DFT results

formula  symmetry  theory  upper-to-lower edge frequency ratio of the lowest phonon band gap (r2SCAN, 1 if no gap)  r2SCAN ZPE [meV per atom]  harmonic vibrational entropy at 298 K from r2SCAN [J/(mol K)]
Tm₇TiTa₈C₁₆  P-1, No. 2  r2SCAN, harmonic  1.06  65.5  669
Hf2NbAl  P4/mmm  r2SCAN, harmonic  1.38  28.2  146.4